DFT results

compound & space group & functional & mean interband ε2 from 800 to 2500 nm \\
\hline
Pt$_9$In$_2$Sb & #123 & DFT-r2SCAN & 31 \\